Computed values

Within r2SCAN+rVV10, HgAsF7 [P21/c] is found to have an electron effective mass m* of 0.61 m_e. orthorhombic praseodymium gallate was studied in r2SCAN, where its conduction-band density-of-states effective mass equals 0.47 m_e, its effective density of states at the conduction band edge at 300 K equals 8.1e+18 per cm³, its spacing of the two lowest CBs equals 0.59 eV, its hole effective mass m_h* equals 2.7 m_e, its hole density-of-states effective mass equals 5.6 m_e and its effective valence band density of states (300 K) equals 3.4e+20 per cm³.